Computed values

Q: What does G0W0+BSE give for RbZn2BO3Cl2 [R32]?
A: The ground-state direct-exciton binding energy is 1.106 eV, the lowest bright exciton energy is 5.802 eV and the RI at 589 nm (incl. excitons) is 1.610.

Task: estimate the HSE06+BSE result for AuLiF$_6$ [R$\bar{3}$, no. 148].
Answer: ground-state direct-exciton binding energy 3.752 eV and lowest bright exciton energy 3.160 eV

Task: estimate the HSE06+BSE result for SrO2 [Cmcm].
Answer: ground-state direct-exciton binding energy 2.805 eV

Q: What does HSE06+BSE give for InSbF$_6$ [R$\bar{3}$, no. 148]?
A: The ground-state direct-exciton binding energy is 1.214 eV, the lowest bright exciton energy is 3.465 eV and the RI at 589 nm (incl. excitons) is 1.845.

Q: What does HSE06+BSE give for BaBi$_2$Al$_2$O$_7$ [R32, no. 155] (ε = -3% along [0001], all other strain components zero)?
A: The ground-state direct-exciton binding energy is 0.711 eV, the lowest bright exciton energy is 3.877 eV and the RI at 589 nm (incl. excitons) is 2.043.

Task: estimate the HSE06+BSE result for C$_6$H$_8$O$_4$ [P1, no. 1] (at 4 GPa).
Answer: ground-state direct-exciton binding energy 2.099 eV and RI at 589 nm (incl. excitons) 1.768

Task: estimate the G0W0+BSE result for Na2H4GaO4Cl [P4/nmm].
Answer: ground-state direct-exciton binding energy 1.273 eV and RI at 589 nm (incl. excitons) 1.598

Q: What does G0W0+BSE give for Sc$_2$VAsO$_8$ [Amm2, no. 38] (biaxial ε$_∥$ = +2.25%, (001) plane)?
A: The ground-state direct-exciton binding energy is 1.226 eV, the lowest bright exciton energy is 4.477 eV, the reflectivity at 589 nm is 11.08 % and the optical constant n at 589 nm is 1.998.